| formula | space group | case | theory | remark | ΔHf (EF = E_VBM + Eg/2) [eV] |
|---|---|---|---|---|---|
| triclinic Cu2ZnSnSeS3 | P1, No. 1 | Al substitutional on Zn, growth conditions most conducive to defect formation | r²SCAN with HSE06 band edges | - | 0.51 |
| tetragonal tungsten oxytetrabromide (WOBr4) | I4, No. 79 | O antisite on the Br site, atomic chemical potentials pinned by the products of host decomposition | r²SCAN+rVV10 with HSE06 band edges | - | 1.85 |
| altaite (lead telluride) | - | native Pb interstitial, growth conditions most conducive to defect formation | r²SCAN+rVV10 with HSE06 band edges | further charges may be stable | 1.70 |
| cubic Mg6GeO8 | Fm-3m, No. 225 | Mg vacancy, growth conditions most conducive to defect formation | r²SCAN with HSE06 band edges | - | 1.72 |
| orthorhombic magnesium silicon phosphide (MgSiP2) | Pna21, No. 33 | Tb substitutional on Mg, growth conditions most conducive to defect formation | r²SCAN with HSE06 band edges | - | 1.41 |
| tetragonal Sr2GaNbO6 | I4/m, No. 87 | Sr vacancy, growth conditions most conducive to defect formation | r²SCAN with HSE06 band edges | further charges may be stable | 0.48 |
| monoclinic AgInSeS | Cc, No. 9 | N substitutional on Se, growth conditions most conducive to defect formation | r²SCAN+rVV10 with HSE06 band edges | - | 3.58 |
| tetragonal MgAs2 | I4122, No. 98 | interstitial H, growth conditions most conducive to defect formation | r²SCAN with HSE06 band edges | - | 1.41 |